First-principles data

LiBiO2 (space group Ibam) by r2SCAN meta-GGA -> crystal density 7.01 g/cm3, energy above the convex hull of competing phases 12 meV/atom, E_coh 3.98 eV atom⁻¹
Cs₃Ag₃C₁₆Cl₆ (space group Pm, #6) by r²SCAN+rVV10 -> crystal density 3.72 g/cm3, energy above the convex hull of competing phases 50 meV/atom, E_coh 5.71 eV atom⁻¹
RbLiO (space group P4/nmm, #129) by r2SCAN meta-GGA -> crystal density 3.05 g/cm3, energy above the convex hull of competing phases 134 meV/atom, E_coh 3.11 eV atom⁻¹
YCuSi (space group P63/mmc) by DFT-LDA -> crystal density 5.70 g/cm3, electronic density of states at the Fermi level N(EF) 0.45 per eV per atom
MnSnO4 (space group P2/c) by PBE+U -> crystal density 6.02 g/cm3
Zr₅Al₃C (space group P6₃/mcm, #193) by r2SCAN meta-GGA -> crystal density 5.41 g/cm3, energy above the convex hull of competing phases 58 meV/atom, E_coh 5.77 eV atom⁻¹, electronic density of states at the Fermi level N(EF) 0.69 per eV per atom
chalcopyrite CuGaS₂ by r2SCAN meta-GGA -> crystal density 4.41 g/cm3, energy above the convex hull of competing phases -68 meV/atom, E_coh 3.87 eV atom⁻¹ [experiment: density 4.45 g/cm³ (single crystal)]
In(OH)₃ (space group Cc, #9) by r²SCAN+rVV10 -> crystal density 4.60 g/cm3, E_coh 3.99 eV atom⁻¹ [experiment: In(OH)3 (Im-3): density 4.4 g/cm³]
NiMnI (space group P4/nmm) by r²SCAN+rVV10 -> crystal density 6.35 g/cm3, energy above the convex hull of competing phases 520 meV/atom, E_coh 3.28 eV atom⁻¹, electronic density of states at the Fermi level N(EF) 0.36 per eV per atom
VP2O7 (space group P-1) by DFT (PBE) -> crystal density 3.89 g/cm3, energy above the convex hull of competing phases 252 meV/atom, E_coh 5.37 eV atom⁻¹
Rb₂Ag₂Ni(CN)₄ (space group C2/m, #12) by r2SCAN meta-GGA -> crystal density 3.70 g/cm3, energy above the convex hull of competing phases 245 meV/atom, E_coh 4.71 eV atom⁻¹
CaPtAs (space group I4₁md, #109) by r2SCAN meta-GGA -> crystal density 8.00 g/cm3, E_coh 4.69 eV atom⁻¹, electronic density of states at the Fermi level N(EF) 0.35 per eV per atom
Ni₆SiAs₂ (space group P-62m, #189) by DFT (PBE) -> crystal density 8.04 g/cm3, E_coh 4.69 eV atom⁻¹, electronic density of states at the Fermi level N(EF) 0.64 per eV per atom
RbCuCoF7 (space group Pc) by r²SCAN+U -> crystal density 4.18 g/cm3, energy above the convex hull of competing phases 14 meV/atom
Fe2GaF3 (space group C2) by r²SCAN+U -> crystal density 3.93 g/cm3
NaHg2O2I (space group Cccm) by r²SCAN+rVV10 -> crystal density 7.60 g/cm3, energy above the convex hull of competing phases -32 meV/atom, E_coh 2.46 eV atom⁻¹
LiPt₂O₄ (space group C2/c, #15) by r2SCAN meta-GGA -> crystal density 8.90 g/cm3, energy above the convex hull of competing phases 146 meV/atom, E_coh 4.33 eV atom⁻¹
Tb₂MnN₃ (space group Immm, #71) by r2SCAN meta-GGA -> crystal density 8.83 g/cm3, energy above the convex hull of competing phases 7 meV/atom
Ag3F8 (space group P-1) by r2SCAN meta-GGA -> crystal density 4.75 g/cm3
In2HfCl6 (space group P-3m1) by r²SCAN+rVV10 -> crystal density 4.25 g/cm3, energy above the convex hull of competing phases 8 meV/atom, E_coh 3.91 eV atom⁻¹
Na₂PrMn₂As₃ (space group I4/mmm, #139) by r2SCAN meta-GGA -> crystal density 4.78 g/cm3, energy above the convex hull of competing phases 90 meV/atom, electronic density of states at the Fermi level N(EF) 0.01 per eV per atom
Cr₃TiO₄ (space group Cmmm, #65) by r²SCAN+U -> crystal density 4.58 g/cm3, energy above the convex hull of competing phases 196 meV/atom
Mo₂O₃ (space group R-3c, #167) by r²SCAN+U -> crystal density 6.62 g/cm3, energy above the convex hull of competing phases -79 meV/atom
LiZr₂MoIn₂ (space group P4/mmm, #123) by r2SCAN meta-GGA -> crystal density 7.10 g/cm3, energy above the convex hull of competing phases 69 meV/atom, E_coh 4.17 eV atom⁻¹, electronic density of states at the Fermi level N(EF) 0.70 per eV per atom
Th₂N₂Te (space group I4/mmm, #139) by r2SCAN meta-GGA -> crystal density 9.28 g/cm3, energy above the convex hull of competing phases -368 meV/atom, E_coh 6.83 eV atom⁻¹ [experiment: density 9.44 g/cm³ (U2N2Sb type, X-ray density, X-ray diffraction)]
NaLiCO₃ (space group P-6, #174) by r2SCAN meta-GGA -> crystal density 2.33 g/cm3, energy above the convex hull of competing phases 10 meV/atom, E_coh 5.08 eV atom⁻¹
NSF (space group P1, #1) by r²SCAN+D4 -> crystal density 2.04 g/cm3 [experiment: NSF (tetragonal, P-421c): density 2.326 g/cm³ (293 K)]
Na3O(NO2) (space group Amm2) by r2SCAN meta-GGA -> crystal density 2.25 g/cm3, energy above the convex hull of competing phases 79 meV/atom, E_coh 3.42 eV atom⁻¹ [experiment: Na3O(NO2) (anti-perovskite type, Pm-3m): density 2.2 g/cm³ (measured density)]
K2CrF6 (space group I4/mmm) by r²SCAN+rVV10 -> crystal density 3.12 g/cm3, energy above the convex hull of competing phases 20 meV/atom, E_coh 4.26 eV atom⁻¹
YRhSi (space group I4₁md, #109) by r2SCAN meta-GGA -> crystal density 6.20 g/cm3, energy above the convex hull of competing phases 65 meV/atom, E_coh 5.79 eV atom⁻¹, electronic density of states at the Fermi level N(EF) 0.49 per eV per atom
TlCuS (space group Pnma, #62) by r2SCAN meta-GGA -> crystal density 7.75 g/cm3, energy above the convex hull of competing phases -14 meV/atom, E_coh 3.34 eV atom⁻¹
Mn₂Fe₂N (space group P4/mmm, #123) by r2SCAN meta-GGA -> crystal density 6.82 g/cm3, energy above the convex hull of competing phases 116 meV/atom, E_coh 4.30 eV atom⁻¹, electronic density of states at the Fermi level N(EF) 0.40 per eV per atom